{"compound": "CrMoNi8", "space_group": "P4/m", "method": "HSE06", "enthalpy of formation [eV per atom]": 0.28}
{"compound": "MnCoIr2", "space_group": "I-4m2", "method": "r²SCAN", "first-neighbor distance r(Co–Ir) [Å]": 2.62, "first-neighbor distance r(Mn–Ir) [Å]": 2.62}
{"compound": "tetragonal perovskite Bi2ZnVO6", "method": "r2SCAN+U", "m*_DOS (electrons) [m₀]": 0.41, "conduction-band effective DOS at 300 K [cm⁻³]": 6.6e+18, "energy offset of the next same-spin conduction band [eV]": 0.65, "effective mass of a hole (m*h) [m₀]": 4.2, "valence-band density-of-states effective mass [m₀]": 7.6, "effective valence band density of states (300 K) [cm⁻³]": 5.3e+20}
{"compound": "rhombohedral K4CdAsP", "space_group": "R3m", "method": "r2SCAN+rVV10 shifted to the HSE06 gap", "calculated optical absorption onset relative to Eg [eV]": 0.67, "optical absorption edge at 10 μm⁻¹ (direct transitions only) [eV]": 2.55, "direct-transition absorption coefficient α(589 nm) [per μm]": 1.8, "η_max of an ideal 0.5 μm thick solar cell (direct transitions only) [%]": 16.3}